* TiNaOF3 (No. 14): r2SCANh calculated band gap 4.12 eV
* Sr2BaSb2 (No. 164): r2SCAN+rVV10 calculated band gap 1.40 eV